{"formula": "intermetallic ZnZr₆Sn", "sg": "P6̄m2", "xc": "PBEsol", "min. optical phonon freq. at Γ (imag. as negative) [cm⁻¹]": 79.68}
{"formula": "Ca₂RuSi₂ (calcium ruthenium silicide)", "sg": "C2/m", "case": "(010) slab, 4.3-Å-thick slab", "xc": "r2SCAN", "specific surface energy [J m⁻²]": 1.22}
{"formula": "SrGa₂S₄ (strontium gallium sulfide)", "sg": "Cccm", "case": "300 K", "xc": "r2SCAN", "ω at 50% κ_ph accumulation [cm⁻¹]": 51, "ω at 90% κ_ph accumulation [cm⁻¹]": 148}
{"formula": "Bi2Se2Te", "case": "S substituting for Se (6-fold site) in a sheet, 1 in 14", "xc": "HSE06", "theoretical largest gap near E_F [eV]": 1.479, "theoretical highest occupied to lowest unoccupied eigenvalue gap [eV]": 1.479}
{"formula": "Cs2PuBr5Cl", "sg": "I4mm", "xc": "r2SCAN+rVV10", "distance to the convex hull [meV atom⁻¹]": 18, "cohesive energy (E_coh) [eV/atom]": 3.52, "mass density [g/cm^3]": 4.87}
{"formula": "intermetallic Cu₃In", "sg": "I4/mmm", "xc": "r2SCAN", "unscreened Drude plasma energy [eV]": 9.20, "minimum principal-axis bare plasma energy ħω_p,min [eV]": 9.14, "position of the lowest plasmon resonance [eV]": 12.06, "plasmonic figure of merit −ε′/ε″ at 633 nm": 1.3, "opaque-surface solar absorptance α_sol [%]": 21, "luminous transmittance of a 10 nm thick film [%]": 39}
{"formula": "Ir₃PtSi₄ (iridium platinum silicide)", "sg": "P4/mmm", "xc": "HSE06", "D(E) averaged from about 0.2 eV below to about 0.2 eV above E_F [states/eV per atom]": 0.383}
{"formula": "intermetallic Sr₂CuZn", "sg": "R3m", "xc": "r2SCAN+rVV10", "Cu 3d electron count per atom (filled states)": 9.9, "normalized first moment of the occupied Cu 3d projected density of states about E_F [eV]": -3.08, "Zn 3d electron count per atom (filled states)": 10, "normalized first moment of the occupied Zn 3d projected density of states about E_F [eV]": -7.43}
{"formula": "intermetallic Cu₄Al", "sg": "P2₁3", "case": "Cd_Al, on 1 of 8 sublattice sites", "xc": "r2SCAN+SOC", "D(E) averaged from about 0.4 eV below to about 0.4 eV above E_F [states/eV per atom]": 0.294}
{"formula": "C15 ZrCo₂", "sg": "Fd3̄m", "xc": "r2SCAN", "frequency of the strongest Raman-active phonon [cm⁻¹]": 168}
{"formula": "intermetallic RhPt₈Al₂(001) surface", "sg": "C2/m", "case": "17.7-Å-thick slab", "xc": "r2SCAN+SOC", "D(E) averaged from about 0.2 eV below to about 0.2 eV above E_F [states/eV per atom]": 0.812}
{"formula": "In4GaBi", "sg": "Immm", "xc": "r2SCAN", "In 5s electron count per atom (filled states)": 1.4, "normalized first moment of the occupied In 5s projected density of states about E_F [eV]": -4.44, "In 5p electron count per atom (filled states)": 1.6, "Ga 4s electron count per atom (filled states)": 1.2, "normalized first moment of the occupied Ga 4s projected density of states about E_F [eV]": -5.88, "Ga 4p electron count per atom (filled states)": 2.0}